{"formula": "MgHgSi2As4", "sg": "I-4", "case": "electrons", "xc": "r2SCAN + SOC", "Seebeck coefficient at 300 K (doping 1e+18 per cm³) [μV/K]": -227, "Seebeck coefficient at 300 K (doping 1e+19 per cm³) [μV/K]": -110, "Seebeck coefficient at 300 K (doping 1e+20 per cm³) [μV/K]": -54}
{"formula": "Rb2NaHoF6", "sg": "I4/m", "case": "p-type transport", "xc": "hybrid DFT (HSE06)", "remark": "The holes are so heavy that they may hop rather than move in bands, which the calculation assumes", "Seebeck coefficient at 300 K (doping 1e+18 per cm³) [μV/K]": 838, "Seebeck coefficient at 300 K (doping 1e+19 per cm³) [μV/K]": 640, "Seebeck coefficient at 300 K (doping 1e+20 per cm³) [μV/K]": 441, "Seebeck coefficient at 300 K (doping 1e+21 per cm³) [μV/K]": 241}
{"formula": "KMgAsO4·6H2O", "sg": "Pmn21", "case": "electrons", "xc": "r2SCAN + SOC", "Seebeck coefficient at 300 K (doping 1e+18 per cm³) [μV/K]": -410, "Seebeck coefficient at 300 K (doping 1e+19 per cm³) [μV/K]": -218, "Seebeck coefficient at 300 K (doping 1e+20 per cm³) [μV/K]": -71}
{"formula": "Cs6OCl4", "sg": "R-3c", "case": "p-type transport", "xc": "r2SCAN + SOC", "remark": "The holes are so heavy that they may hop rather than move in bands, which the calculation assumes", "Seebeck coefficient at 300 K (doping 1e+18 per cm³) [μV/K]": 804, "Seebeck coefficient at 300 K (doping 1e+19 per cm³) [μV/K]": 606, "Seebeck coefficient at 300 K (doping 1e+20 per cm³) [μV/K]": 407, "Seebeck coefficient at 300 K (doping 1e+21 per cm³) [μV/K]": 204}
{"formula": "Li2Si", "sg": "R-3m", "case": "n-type carriers", "xc": "HSE06 + SOC", "Seebeck coefficient at 300 K (doping 1e+18 per cm³) [μV/K]": -3, "Seebeck coefficient at 300 K (doping 1e+19 per cm³) [μV/K]": -2, "Seebeck coefficient at 300 K (doping 1e+20 per cm³) [μV/K]": -2, "Seebeck coefficient at 300 K (doping 1e+21 per cm³) [μV/K]": -2}
{"formula": "Ag2Te2O7", "sg": "Imma", "case": "electrons", "xc": "HSE06 + SOC", "Seebeck coefficient at 300 K (doping 1e+18 per cm³) [μV/K]": -408, "Seebeck coefficient at 300 K (doping 1e+19 per cm³) [μV/K]": -215, "Seebeck coefficient at 300 K (doping 1e+20 per cm³) [μV/K]": -69}
{"formula": "chalcopyrite CdGeP2", "sg": "I-42d", "case": "holes", "xc": "r2SCAN + SOC", "Seebeck coefficient at 300 K (doping 1e+18 per cm³) [μV/K]": 382, "Seebeck coefficient at 300 K (doping 1e+19 per cm³) [μV/K]": 214, "Seebeck coefficient at 300 K (doping 1e+20 per cm³) [μV/K]": 116, "Seebeck coefficient at 300 K (doping 1e+21 per cm³) [μV/K]": 51}
{"formula": "antiperovskite Sc3InC", "sg": "Pm-3m", "case": "p-type transport", "xc": "HSE06 + SOC", "Seebeck coefficient at 300 K (doping 1e+18 per cm³) [μV/K]": -32, "Seebeck coefficient at 300 K (doping 1e+19 per cm³) [μV/K]": -31, "Seebeck coefficient at 300 K (doping 1e+20 per cm³) [μV/K]": -6, "Seebeck coefficient at 300 K (doping 1e+21 per cm³) [μV/K]": 38}